DFT results

r2SCAN predicts that rhombohedral ScTaMn4 (space group R3m) has a cell volume (hexagonal axes, Z = 3) of 267.5 Å³.

r2SCAN gives tetragonal Ca2SnS2Se2 (space group I4/mmm) a volume of the conventional unit cell (Z = 2) of 365.2 Å³.